Computed values

## triclinic Zn2Sr2SiN4 (space group P-1, No. 2)
r2SCAN results
cell volume: 290.2 Å³
number of formula units Z: 2
volume per atom: 16.12 Å³

## monoclinic IrH2Br6 (space group C2/c, No. 15)
r2SCAN+rVV10 results
cell volume (Z = 4): 914.8 Å³
volume per atom: 25.41 Å³

## orthorhombic In2TeS (space group Ima2, No. 46)
PBEsol results
cell volume: 443.8 Å³
number of atoms in the cell: 16

## tetragonal Ag3In4Sn intermetallic (space group P4mm, No. 99)
PBEsol results
cell volume (8 atoms): 171.1 Å³

## cubic LiCu2Si (lithium copper silicide) (space group Fm-3m, No. 225)
HSE12s+SOC results
cell volume: 192.6 Å³
number of atoms in the cell: 16
volume per atom: 12.04 Å³

## A15 AlMo3 (space group Pm-3n, No. 223)
PBE results
cell volume: 122.5 Å³
number of formula units Z: 2

## orthorhombic TaVSe5 (tantalum vanadium selenide) (space group Pmn21, No. 31)
PBE results
cell volume (Z = 2): 488.6 Å³
volume per atom: 34.90 Å³

## monoclinic AuPS2 (space group Pm, No. 6)
rev-vdW-DF2 results
cell volume: 88.78 Å³
number of formula units Z: 1

## hexagonal TaMo2C3 (tantalum molybdenum carbide) (space group P63/mmc, No. 194)
PBEsol results
cell volume (Z = 2): 124.8 Å³

## orthorhombic MnCrO3 (manganese chromium oxide) (space group Ibca, No. 73)
r2SCAN results
cell volume (80 atoms): 810.4 Å³

## orthorhombic Ba2SmInTe5 (barium samarium indium telluride) (space group Cmc21, No. 36)
SCAN results
cell volume: 1344 Å³
number of formula units Z: 4

## triclinic YSr2PSe6 (space group P-1, No. 2)
r2SCAN results
cell volume: 556.0 Å³
number of formula units Z: 2

## orthorhombic La2CoSn intermetallic (space group Pnma, No. 62)
PBEsol results
cell volume: 428.0 Å³
number of formula units Z: 4
volume per atom: 26.75 Å³

## cubic Ca6Cd2N (calcium cadmium nitride) (space group Fm-3m, No. 225)
PBEsol results
cell volume (Z = 4): 992.5 Å³

## monoclinic HgSr23Si8O40 (space group P2, No. 3)
r2SCAN results
cell volume (72 atoms): 1043 Å³

## WLi2O4-I
BEEF-vdW results
cell volume (hexagonal axes, 126 atoms): 1797 Å³

## orthorhombic AlIn2GaTe4 (aluminum indium gallium telluride) (space group I222, No. 23)
PET-MAD-S 1.6 (machine-learned potential) results
cell volume (16 atoms): 485.4 Å³
volume per atom: 30.34 Å³

## cubic Ag2O
PET-MAD-S 1.6 (machine-learned potential) results
cell volume (6 atoms): 108.2 Å³
volume per atom: 18.03 Å³

## cubic Cu2In intermetallic (space group Fd-3m, No. 227)
PBEsol results
cell volume: 346.7 Å³
number of atoms in the cell: 24

## monoclinic K2AlGaS4 (potassium aluminum gallium sulfide) (space group C2, No. 5)
r2SCAN results
cell volume: 487.4 Å³
number of atoms in the cell: 16

## monoclinic In2TaO5 (indium tantalum oxide) (space group P2/c, No. 13)
r2SCAN results
cell volume (64 atoms): 859.5 Å³

## MnFe2Ge2 (space group Pmma)
r2SCAN results
cell volume: 140.8 Å³
number of formula units Z: 2

## monoclinic Ga6AsSb5 (space group Pm, No. 6)
PBEsol results
cell volume: 330.5 Å³
number of formula units Z: 1
volume per atom: 27.55 Å³

## Mg3ZnSe4 (space group Cm)
r2SCAN results
cell volume: 406.4 Å³
number of atoms in the cell: 16

## NaBaZnBi (space group F-43m)
PBEsol results
cell volume (Z = 4): 501.1 Å³

## TlSe-type InGaTe2 (space group I4/mcm)
r2SCAN+rVV10 results
cell volume: 477.0 Å³
number of atoms in the cell: 16

## UAsSe (space group P4/nmm)
mBEEF results
cell volume: 134.9 Å³
number of atoms in the cell: 6

## orthorhombic Zr4RhN2 (zirconium rhodium nitride) (space group Cmcm, No. 63)
r2SCAN results
cell volume: 434.8 Å³
number of formula units Z: 4
volume per atom: 15.53 Å³

## monoclinic TlSbC2O6 (space group C2/c, No. 15)
r2SCAN+rVV10 results
cell volume (40 atoms): 576.4 Å³
volume per atom: 14.41 Å³

## hexagonal-diamond Ge (space group P63/mmc, No. 194)
BLYP results
cell volume (4 atoms): 103.4 Å³

## monoclinic HfAg2S2Se (space group C2/m, No. 12)
HSE06 results
cell volume (Z = 4): 555.7 Å³

## rhombohedral Mo2LiS4F (space group R-3m, No. 166)
r2SCAN+rVV10 results
cell volume (hexagonal axes, Z = 6): 776.6 Å³
volume per atom: 16.18 Å³